Calculated properties

Within PBE, TaVOs2 [Fm-3m, No. 225] is found to have a theoretical band gap of 0.0 eV.
Si3H2S [P21/m, No. 11] was studied in HSE06+D3, where its theoretical band gap equals 1.7 eV.
Within phonons alone in r2SCAN, at 300 K, NaAu2 [Fd-3m, No. 227] is found to have a mean free path of electrons at 300 K in r2SCAN of 15.1 nm.
Within PBE, CdCl2 [I-42d, No. 122] is found to have a bulk modulus of 4 GPa.
Within r²SCAN, Gd3Pd2P4 [R-3m, No. 166] is found to have a density of 7.30 g/cm³, an energy above competing phases of 11 meV/atom, a cohesive energy of 5.11 eV/atom and a states at Fermi level of 0.19 per eV per atom.
Co substituting for Cu in Cu2O [Pn-3m] (1 in 16) was studied in PBEsol, where its substitution energy equals 1.0 eV.
Within PBEsol on HSE06 bands+SOC, ZnO [F-43m, No. 216] ((001) in-plane biaxial strain of -2%) is found to have an electron mobility at 300 K (mean over directions) of 299.0 cm²/(V s), an electron mobility at 300 K (in the strained plane, on average) of 297.8 cm²/(V s) and an electron mobility at 300 K (normal to the strained plane) of 301.4 cm²/(V s). As measured, unstrained ZnO (wurtzite, P63mc) has an electron mobility of 200 cm²/(V s) (bulk).
NiPdO2 [R-3m, No. 166] was studied in r²SCAN, where its density equals 7.67 g/cm³, its cohesive energy equals 4.51 eV/atom and its states at Fermi level equals 0.385 per eV per atom.
PdZn [P4/mmm] (on the lattice of NiZn) was studied in PBEsol, where its elastic constant C13 equals 352.2 GPa, its elastic constant C33 equals 428.3 GPa, its elastic constant C44 equals 187.7 GPa, its Poisson's ratio (Hill average) equals 0.359, its longitudinal speed of sound in a polycrystal equals 6.647 km/s and its transverse speed of sound in a polycrystal equals 3.119 km/s.
Within PET-OMat-S (machine-learned potential), IrPdSi2 [P4/mmm] (remark: without LO-TO splitting) is found to have a highest zone-center phonon frequency of 352 cm-1.
LiAlO2 [C2/m, No. 12] was studied in r²SCAN, where its bulk modulus equals 173 GPa.
KCoO2 [P4/nmm, No. 129] was studied in r2SCAN+U+rVV10, where its largest atomic moment equals 2.68 μB and its magnetisation equals 0.00 T.
Cd3Co3Fe2O12 [Ia-3d, No. 230] was studied in r2SCAN+U, where its largest atomic moment equals 3.48 μB and its magnetisation equals 0.96 T.
Within PBEsol+D3, MgZnSe2 [P3m1, No. 156] is found to have a lowest optical phonon at the zone centre (negative if imaginary) of 42.34 cm⁻¹.
Ag ((001) biaxial strain, ε_∥ = -3%, ε_⊥ = 0) was studied in PW91, where its resistivity times mean free path, ρλ (in the basal plane) equals 8.083 10⁻¹⁶ Ω m² and its resistivity times mean free path, ρλ (along c) equals 8.025 10⁻¹⁶ Ω m².
Within r²SCAN, YNbB4 [Immm] is found to have a formation energy of -0.7 eV/atom.
Within r2SCAN+rVV10, KMo3Se9 [P1, No. 1] is found to have a volume of 24 Å³/atom.
MgZnO2 [Cm, No. 8] was studied in LDA, where its theoretical band gap equals 1.7 eV. As measured, Mg0.5Zn0.5O (alloy) has a band gap of 4.5 eV (film, metastable solid solution).
Within optB88-vdW, BSe [R3m, No. 160] is found to have a barrier to sliding of 0.95 meV/Å² and a barrier to sliding, at the harder gap if there are two of 0.95 meV/Å².
Within r²SCAN, CaZn2Sb2 [P-3m1, No. 164] ((0001) biaxial strain, ε_∥ = -1.5%, ε_⊥ = 0) is found to have a mean distance to the nearest neighbour of 2.764 Å, a shortest distance from Zn to its first shell of neighbours of 2.662 Å and a longest distance from Zn to its first shell of neighbours of 2.773 Å.
PrAgSb2 [P4/nmm, No. 129] was studied in r²SCAN (remark: 4f levels left out), where its theoretical band gap equals 0.0 eV.
Within r²SCAN, K2TlClF4 [P4/mmm, No. 123] is found to have a volume of 18 Å³/atom.
ZnHgSe2 [P3m1, No. 156] was studied in PBEsol, where its shear modulus (Hill average) equals 18.73 GPa, its Young's modulus (Hill average) equals 50.53 GPa, its elastic constant C11 equals 77.07 GPa, its elastic constant C12 equals 43.99 GPa, its elastic constant C13 equals 38.94 GPa and its elastic constant C33 equals 106.2 GPa.
WPt3 [I4/mmm, No. 139] ((001) in-plane biaxial strain of -1.5%) was studied in PET-OMat-S (machine-learned potential), where its lowest optical phonon at the zone centre (negative if imaginary) equals 109.8 cm⁻¹.
Within r2SCAN, averaged at 300 K, Li2MgHgSb2 [I-42d, No. 122] is found to have a mean hole mass of 0.37 mₑ.
NiVSiO5 [Cc, No. 9] was studied in r2SCAN+U, where its volume equals 11 Å³/atom.
RaPbW2O8 [I-4, No. 82] was studied in HSE06, where its theoretical band gap equals 5.1 eV.
CaMg2N2 [P-3m1, No. 164] was studied in PBEsol, where its lowest optical phonon at the zone centre (negative if imaginary) equals 184.4 cm⁻¹, its mean lattice thermal conductivity at 300 K equals 13.39 W/(m K), its lattice thermal conductivity across the c axis at 300 K equals 14.28 W/(m K), its lattice thermal conductivity along the c axis at 300 K equals 11.60 W/(m K) and its mean lattice thermal conductivity at 300 K with a single isotope of each element equals 13.72 W/(m K).
RuIrSi2 [P4/mmm, No. 123] was studied in SCAN, where its formation energy equals -0.5 eV/atom.
Within HSE06, LaMg2H7 [P41212, No. 92] is found to have a theoretical least direct gap of 3.75 eV.
Within PBEsol, rutile-type IrO2 (at p = 3 GPa) is found to have a density of states within about 0.2 eV of the Fermi level of 0.469 states/eV per atom, a shear modulus (Hill average) of 101.3 GPa, a Young's modulus (Hill average) of 274.5 GPa, an elastic constant C11 of 344.1 GPa, an elastic constant C12 of 298.7 GPa and an elastic constant C13 of 233.8 GPa.
Within PBEsol, TaRe2 [P-3m1, No. 164] is found to have a bulk modulus of 324 GPa.